Within r2SCAN, LaSi on GaP(110) is found to have a specific interface energy γi of 0.0177 J/m2.
Within r2SCAN, Er on AlAs(001) is found to have a specific interface energy γi of -2.81 J/m2.